First-principles data

1. Na2MgSiS4 (I-42m): GGA-PBEsol cell volume 314.1 Å³, number of atoms in the cell 16
2. trigonal SrAlZn2Si2 (P-3m1, no. 164): HSE cell volume 116.8 Å³, number of atoms in the cell 6
3. orthorhombic W2MoSi6 (Fmmm, no. 69): PET-OMAD-S (machine-learned potential) cell volume 480.3 Å³, number of atoms in the cell 36, volume per atom 13.34 Å³
4. cubic La4Pt4BiSb3 (P-43m, no. 215): GGA-PBEsol cell volume (Z = 1) 313.0 Å³